First-principles data

ZnGaInO4 (#10), F atom occupying an O lattice site neighboring a F interstitial (F(O)–F(i)), alloy in an ordered configuration; PBE0 (remark: F_i(+1) can rearrange into a lower defect; F_i can rearrange into a lower defect); pair binding energy (isolated defects minus complex) for (F(O)-F(i))^{••} from F(O)^{•} + F(i)^{•}: 0.12 eV
CaZr(BO3)2 (R-3); r²SCAN; nearest-neighbour bond length d(B–O): 1.38 Å; nearest-neighbour bond length d(Zr–O): 2.10 Å; nearest-neighbour bond length d(Ca–O): 2.40 Å
Cu2SiSe3 (Cc); r2SCAN+rVV10; bulk modulus B: 76 GPa
ordered Cs1.5Rb0.5N3Cl (#75); GGA-PBEsol; min. optical phonon freq. at Γ (imag. as negative): 38.27 cm-1; average ε∞: 2.804; directionally averaged long-wavelength refractive index: 1.674; linear birefringence (e-ray index minus o-ray index): -0.105